Computed values

formula; space group; method; result
ordered BaIrAl3.5Ga0.5; P2/m; PBEsol; min. optical phonon freq. at Γ (imag. as negative) 72.21 cm^-1
Na3ScO3; Pm-3m; PBEsol; "min. optical phonon freq. at Γ (imag. as negative) -64.54 cm^-1; average high-frequency dielectric constant 3.897; static refractive index n(0) averaged over directions 1.974; birefringence (ne − no) 0.000"